{"formula": "YPdAs2", "sg": "I4/mmm", "xc": "DFT-r2SCAN", "field gradient Vzz (Y) [×10²¹ V/m²]": -0.36, "field gradient's asymmetry (Y)": 0.00}
{"formula": "CeRh2O5", "sg": "Pnma", "xc": "DFT-r2SCAN", "field gradient Vzz (Rh) [×10²¹ V/m²]": 3.31, "field gradient's asymmetry (Rh)": 0.64}